Simulation summary

Compound  Space group  Theory  Remark  Magnetic moment per formula unit [μB]
orthorhombic CsB3O5 (cesium triborate)  No. 19  r2SCAN meta-GGA  -  0.00
trigonal AlVSeS3  No. 156  r²SCAN+rVV10  the magnetic order is undecided  0.91